Simulation summary

potassium hydrogen cyanamide(0 1 1) slab (P2$_{1}$2$_{1}$2$_{1}$, #19), outermost layer H, subsurface H and N, from the bulk band edges / r2SCAN+rVV10 / surface electron affinity χ: 0.70 eV
MgBeTe$_{2}$(1 0 2) slab (I$\bar{4}$2d, #122), outermost layer Te, subsurface Mg$_{2}$Be$_{2}$Te$_{2}$, from the bulk band edges / r2SCAN+rVV10 / surface electron affinity χ: 3.28 eV
ZnBeTe$_{2}$(1 0 1) slab (I$\bar{4}$2d, #122), outermost layer half a plane of Te, subsurface Zn, from the bulk band edges / HSE06 / surface electron affinity χ: 3.33 eV
Y$_{3}$Mg$_{2}$TiS$_{8}$(10$\bar{1}$1) slab (R$\bar{3}$m, #166), outermost layer half a plane of Y, subsurface Mg, from the bulk band edges / HSE06 / surface electron affinity χ: 2.94 eV
LiCaUF8 (lithium calcium uranium fluoride) (I-4), (101) surface, Li-terminated, with F beneath, from the bulk band edges / r2SCAN+U / surface electron affinity χ: 4.50 eV
Ba3Sc2O5S (P4/mmm), (001) surface, ending in half a plane of S over Ba, from the bulk band edges / HSE06 / surface electron affinity χ: 1.68 eV
gallium tantalate(1 1 1) slab (C2/m, #12), outermost layer O, subsurface TaO and Ga, from the bulk band edges / HSE06 / surface electron affinity χ: 2.92 eV
RuSe2 (Pa-3), (110) surface, ending in Se over Ru2Se2, from the bulk band edges / HSE06 / surface electron affinity χ: 4.56 eV
AgIn$_{3}$P$_{2}$Te$_{2}$(0 0 1) slab (P$\bar{4}$m2, #115), outermost layer half a plane of Ag, subsurface Te, from the bulk band edges / HSE06 / surface electron affinity χ: 4.28 eV
ordered HgSe$_{0.5}$Te$_{0.5}$(1 0 0) slab (Pmn2$_{1}$, #31), 13.4 Å film / r2SCAN / surface electron affinity χ: 4.69 eV
Sr$_{2}$Bi$_{2}$O$_{2}$Se$_{3}$(0 1 0) slab (C2/m, #12), outermost layer Se (out of Sr$_{2}$Bi$_{2}$O$_{2}$Se$_{3}$), subsurface Sr$_{2}$Bi$_{2}$O$_{2}$Se$_{2}$ (out of Sr$_{2}$Bi$_{2}$O$_{2}$Se$_{3}$) and Sr$_{2}$Bi$_{2}$O$_{2}$Se$_{3}$, from the bulk band edges / HSE06 / surface electron affinity χ: 3.59 eV
Ba2ZnBi2 (Ibam), (130) surface, ending in Ba over Bi and BaBi, from the bulk band edges / HSE06 / surface electron affinity χ: 2.24 eV